DFT results

| formula | space group | theory | remark | result |
|---|---|---|---|---|
| orthorhombic Pd2PtCo | Pmmm, #47 | WC | another spin order may be lower | magnetic moment per formula unit 3.02 μB |
| tetragonal Ga2Nb2Fe | P4/mbm, #127 | r2SCAN | another spin order may be lower | magnetic moment 2.34 μB per formula unit |
| kappa-phase Mo4Zr9O3 | - | r2SCAN | - | total magnetic moment per formula unit 0.00 μB |
| orthorhombic PdRb2O2 | Immm, #71 | r2SCAN | - | magnetic moment 0.00 μB/formula unit |
| cubic VPaF6 | Fm-3m, #225 | r2SCAN+U | - | total spin moment 4.0 μB/formula unit |
| trigonal InZnON | P3m1, #156 | r2SCAN+rVV10 | - | magnetic moment per formula unit 0.00 μB |
| rhombohedral TlPd3KS2 | R-3m, #166 | r2SCAN | - | magnetic moment 0.00 μB/formula unit |
| orthorhombic Ni4CoAc | Cmmm, #65 | PBEsol | - | magnetic moment 2.68 μB/formula unit |